First-principles data

Q: What does PET-OMAD-S+D3(BJ) (machine-learned potential) give for a sheet of AuBr (space group P42/ncm) (3 layers)?
A: The cleavage energy is 0.50 J/m².